Simulation summary

| Formula | Symmetry | Case | Method | Remark | Result | observed |
|---|---|---|---|---|---|---|
| BaZnIn₂Ge | Imm2, orthorhombic | - | HSE06 hybrid DFT | - | minimum optical phonon frequency ω_min at the Γ point (imaginary modes negative) -36.04 cm^-1 | - |
| CuAl2-type Ta₂Ni | - | - | WC | - | theoretical bandgap energy 0.00 eV | band gap 0 eV (C16, a metal, no gap) |
| Ag(111) on CaCO3(10−14) (calcite structure) | - | - | r²SCAN+rVV10 | this method failed a lab check: a work of adhesion's change between two substrates | work of interfacial separation per unit area 0.500 J/m^2; work of adhesion (lesser of the work of separation and twice the metal surface energy) 0.500 J/m^2; Young–Dupré contact angle 127 ° | - |
| Li₂AgPaSe₄ | P2/m, monoclinic | - | r²SCAN shifted to the HSE06 gap | - | theoretical onset–gap separation (E_onset − E_gap) 0.36 eV; photon energy at which the direct absorption coefficient reaches 10 μm⁻¹ 1.76 eV; absorption coefficient at 589 nm from direct transitions 18 per μm; limiting efficiency of a 0.5-micrometre-thick solar cell based on the direct absorption spectrum 26.4 % | - |
| MgZnS₂ | Pna2₁, orthorhombic | - | r2SCAN meta-GGA | signs depend on the cell's orientation | second-order non-linear optical coefficient d33 3.71 pm/V; second-order non-linear optical coefficient d31 -1.88 pm/V; second-order non-linear optical coefficient d32 -1.86 pm/V | - |
| TiCo₄Si₂ | P4₂/mnm, tetragonal | - | r2SCAN meta-GGA | - | average Ti Bader charge 1.47 e; average Co Bader charge -0.27 e; average Si Bader charge -0.19 e | - |
| Mg₆AlO₈ | Fm3̄m, cubic | - | r2SCAN meta-GGA | - | interband ε2 at 3 eV 0.11; interband ε2 at 5 eV 0.00 | - |
| YHfPd6 | Fm-3m | (111) surface | r2SCAN meta-GGA | - | surface energy per unit area 1.73 J/m^2 | - |
| Sc₂TiN₃ | Cmmm, orthorhombic | - | GGA-PBEsol | - | formation energy from the elements -2.01 eV/atom | - |
| MgZn₇O₈ | P3m1, trigonal | native Zn interstitial | r²SCAN with HSE06 band edges | further charges may be stable | double donor level (+/2+) above Ev 2.64 eV; double donor level (+/2+) below Ec 0.18 eV; donor level (0/+) above Ev 2.77 eV; donor level (0/+) below Ec 0.04 eV | - |
| CsLiLaCl₅ | C2/c, monoclinic | - | r²SCAN+rVV10 | - | average Cs Bader charge 0.88 e; average Li Bader charge 0.91 e; average La Bader charge 2.13 e; average Cl Bader charge -0.78 e | - |
| CaEu₄O₅ | I4/m, tetragonal | - | r2SCAN meta-GGA | - | K0 106 GPa | - |